Calculations on orthorhombic Ho<sub>2</sub>SiO<sub>4</sub>Se (space group No. 57) with r2SCAN yield an effective mass of electrons of 1.50 m_e.
With r2SCAN+rVV10, we obtain for tetragonal AgAu<sub>2</sub>AlTe<sub>4</sub> (space group No. 121) an absorption cross section per unit volume of a small sphere in water from 400 to 700 nm of 10 μm²/μm³ and an absorption cross section per unit volume of a small sphere in water from 700 to 1350 nm of 25 μm²/μm³.
Calculations on LaLu3O6 (space group Pmn21) with AM05 (remark: doubtful: it includes the strain energy of another functional's geometry) yield an alloy formation enthalpy from the Pnma parent compounds La<sub>2</sub>O<sub>3</sub> and Lu<sub>2</sub>O<sub>3</sub> of 16.80 meV atom⁻¹.
Calculations on an O monovacancy (V<sub>O</sub>) in delafossite CuRhO<sub>2</sub> (growth conditions giving the lowest defect formation energy) with r2SCAN with HSE06 band edges (remark: further charges may be stable) yield an energy of formation for net charge +2 with the electron chemical potential at the VBM of 2.28 eV, an energy of formation for net charge +1 with the electron chemical potential at the VBM of 1.76 eV, an energy of formation for net charge 0 with the electron chemical potential at the VBM of 1.52 eV and an energy of formation for net charge -1 with the electron chemical potential at the VBM of 3.41 eV.
With HSE06, we obtain for orthorhombic CuGe<sub>2</sub>P<sub>3</sub> (space group No. 44) a calculated energy gap of 0.36 eV. When CuGe2P3 (phase not stated) is measured, the band gap is 0.9 eV (298 K).
Calculations on the (110) surface of MgHgTe2 (space group I-42d) (6.8 Å film) with HSE06 yield an average nearest-neighbor distance of 2.757 angstrom, a slab thickness d between the centres of the outermost atoms of 5.017 angstrom and a shortest interatomic contact of 2.737 angstrom.
Calculations on the (001) facet of tetragonal GeTe<sub>2</sub> (space group No. 122) (2 Te termination above Ge, from the bulk band edges) with HSE06 yield a surface electron affinity (EA) of 4.54 eV.
With r2SCAN, we obtain for orthorhombic MgCo<sub>2</sub>Sn<sub>2</sub> (space group No. 59) a density of states at the Fermi level of 0.55 per eV per atom.